Compound; Space group; Case; Theory; Result
CoNi2W; I-4m2; -; r2SCAN meta-GGA; "Drude plasma frequency 4.02 eV; root-mean-square Fermi velocity 3.41 ×10⁵ m/s; product of resistivity and mean free path 11.5 ×10⁻¹⁶ Ω m²; smallest principal plasma frequency 3.41 eV; max. plasma freq. 4.29 eV; electrical resistivity times electron mean free path (ρ·λ) for transport along the best axis 10.3 ×10⁻¹⁶ Ω m²"
C3N7O3Rb; Pca21; -; r2SCAN meta-GGA; "electron effective mass along the c axis 6.8 m_e; effective electron mass in the a direction 9.3 m_e"
CaSiSr; Pnma; -; r2SCAN meta-GGA; electron effective mass 0.28 m_e
Au2BiCl6Tl; R-3; -; r2SCAN meta-GGA; electron effective mass 0.54 m_e
Ni2Te3; R-3c; -; r2SCAN meta-GGA; "CIE L* 83; CIELAB a* 2; CIELAB yellow-blue coordinate b* 6; chroma C* 6"
CaRh3B2; P6/mmm; -; r2SCAN meta-GGA; "λ_ep 0.14; percentage of the electron-phonon coupling constant λ from the three lowest branches 23 %; superconducting critical temperature T_c 0.00 K; anisotropic T_c 0.00 K; electronic specific heat coefficient γ including electron-phonon enhancement 2.7 mJ/(K² mol of formula units); N_↑(E_F) + N_↓(E_F) 0.17 per eV per atom"
c-N4Zr3; I-43d; P_N, in equilibrium with the host's decomposition products; r2SCAN with HSE06 band edges; formation energy ΔE_f with the Fermi level at the center of the bandgap 5.62 eV
BeO4W; I41/a; -; r2SCAN+U; "modulus of elasticity in shear 122 GPa; E 315 GPa"